Simulation summary

Q: What does DFT (r2SCAN) give for MgIn4SnS8 in R3m, No. 160?
A: The states at the Fermi level per eV per atom of its element (In 5s) is 0.043, the states at the Fermi level per eV per atom of its element (In 5p) is 0.020, the states at the Fermi level per eV per atom of its element (Sn 5s) is 0.78, the states at the Fermi level per eV per atom of its element (Sn 5p) is 0.011 and the states at the Fermi level per eV per atom of its element (S 3p) is 0.19.

Q: What does r2SCAN+U give for CrVF5 in C2/c, No. 15?
A: The elastic constant (C46) is 7.9 GPa.

Task: estimate the DFT (PBEsol) result for Sc3In3BN7 in R3m.
Answer: lowest optical phonon at the zone centre (negative if imaginary) -606.9 cm⁻¹

Q: What does DFT (r2SCAN) give for Cr2C in Pnma, No. 62?
A: The nearest neighbours (Cr–C) is 2.06 Å.